First-principles data

SrLi₄Sb₂ (space group R3̄m) was studied in r2SCAN, where its volume of the conventional unit cell (hexagonal axes, Z = 3) equals 488.7 Å³.
LiAg2TaSe4 (space group P-42m) was studied in AM05, where its volume of the conventional unit cell (8 atoms) equals 236.6 Å³.
Ag2CdSiSTe3 (space group Cm) was studied in rev-vdW-DF2, where its volume of the conventional unit cell equals 474.2 Å³ and its number of formula units Z equals 2.
HgZn₂CdSTe₃ (space group Amm2) was studied in LDA, where its volume of the conventional unit cell equals 450.4 Å³ and its number of formula units Z equals 2.
Within r2SCAN+rVV10, BaCsSb (space group Pnma) is found to have a volume of the conventional unit cell (Z = 4) of 566.8 Å³.
Within r2SCAN+rVV10, NaYP2Se6 (space group P-1) is found to have a volume of the conventional unit cell of 500.2 Å³ and a number of formula units Z of 2.
Ba₃Ge₂Bi₂ (space group Immm) was studied in r2SCAN+rVV10, where its volume of the conventional unit cell equals 513.0 Å³ and its number of atoms in the cell equals 14.
CrCoNiPt (space group Pmmm) was studied in HSE06 (remark: doubtful), where its volume of the conventional unit cell equals 55.70 Å³ and its number of atoms in the cell equals 4.
Within r2SCAN, Zn4Se3S (space group R3m) is found to have a volume of the conventional unit cell (hexagonal axes) of 526.1 Å³ and a number of atoms in the cell of 24.
Within r2SCAN, Li₂SiO₃ (space group Aem2) is found to have a volume of the conventional unit cell of 241.0 Å³ and a number of atoms in the cell of 24.
Al₃Fe (space group Cmcm) was studied in r2SCAN, where its volume of the conventional unit cell (Z = 4) equals 225.0 Å³.
Within r2SCAN, Sc₂SeO₆ (space group P2₁2₁2₁) is found to have a volume of the conventional unit cell of 383.8 Å³ and a number of atoms in the cell of 36.